Simulation summary

[MACE-MPA-0 (machine-learned potential)] ordered Zr0.25Ti0.75Si (space group Cm), -1% uniaxial strain along [100]: ΔE vs. the undeformed cell = 0.688 meV atom⁻¹, σ_uniaxial (tensile > 0) = -1.391 GPa
[DFT (r2SCAN)] AuHfF6 (space group I4/mmm): electron band mass = 1.20 m0
[optB88-vdW] Ag2I6Te (space group R-3): E_f = -0.54 eV/atom
[DFT (r2SCAN)] MgPbSeTe (space group R3m) (remark: doubtful): κ_l,avg (300 K) = 1.009 W/(m K), lattice thermal conductivity perpendicular to the c axis at room temperature = 0.984 W/(m K), lattice thermal conductivity κ_L along c at room temperature = 1.060 W/(m K), direction-averaged lattice contribution to the thermal conductivity at room temperature with every element isotopically pure = 1.012 W/(m K)
[DFT (r2SCAN)] Zr12In3Sb (space group Pmmm): smallest zirconium–zirconium separation d_min = 2.79 Å, nearest-neighbour Zr–In distance = 3.14 Å, nearest-neighbour Zr–Sb distance = 3.14 Å
[r2SCAN+SOC] AgCu9 (space group Cmmm): average DOS within approximately ±0.4 eV of the Fermi level = 0.271 states/eV per atom
[hybrid DFT (HSE06)] Sb4SiTe7 (space group P-3m1), In_Si, 1 in 4: computed E_LUMO − E_HOMO = 0.000 eV
[hybrid DFT (HSE06)] calcium selenate (space group Cmce), (1 0 0) surface plane, O-terminated, with CaSeO2 beneath, from the bulk band edges: surface IP = 9.10 eV
[DFT (r2SCAN)] Aurivillius-phase strontium bismuth tantalate (space group Cmc21), v_Ta^{0}, Ta-rich: defect formation energy without geometry optimisation = 20.06 eV
[DFT (r2SCAN)] Na3OsO5 (space group P3121), 189Os Mössbauer spectrum: Os IS (vs. 189Ir source) = -2.24 mm/s
[r2SCAN+SOC] GaMgSm (space group P-62m), negative charge carriers (e⁻) (remark: The undoped crystal's own electrons and holes change the coefficient by 10 μV/K or more up to 10²¹ per cm³ at 300 K, up to 10²¹ at 600 K and up to 10²¹ at 900 K, and the second set's often at heavier doping and lower temperature too. Those values hang on the overlap, and on giving electrons and holes the same relaxation time. r2SCAN can close a real gap. In the DFT code and without spin-orbit coupling, HSE06 gives these bands no gap): maximum power factor per unit relaxation time (PF/τ) at room temperature = 7.3 ×10¹⁰ W/(m K² s), maximum power factor per unit relaxation time (PF/τ) at 600 K = 21 ×10¹⁰ W/(m K² s), maximum power factor per unit relaxation time (PF/τ) at 900 K = 27 ×10¹⁰ W/(m K² s)
[hybrid DFT (HSE06)] As2O8TaTl (space group P-3m1): computed direct gap E_g^dir = 4.96 eV, bandgap calculated with spin–orbit coupling (SOC) = 4.53 eV, computed direct band gap with SOC = 4.92 eV
[hybrid DFT (HSE06)] ordered CdTe0.75Se0.25 (space group R3m), v_Te, site 3a at 0 0 0.94: (0/2+) CTL above the VBM = 0.86 eV, (0/2+) CTL below the CBM = 0.33 eV
[DFT (r2SCAN)] Lu2MgO6Sn (space group P21/c): net magnetization = 0.00 μB/atom
[r2SCAN with HSE06 band edges] Ba2C6MgN6O6 (space group R-3), Al_Mg, in equilibrium with the phases into which the crystal would decompose (remark: further charges may be stable): midgap formation energy = 1.32 eV
[hybrid DFT (HSE06)] K2NiF4-type strontium orthotitanate: computed direct gap E_g^dir = 3.71 eV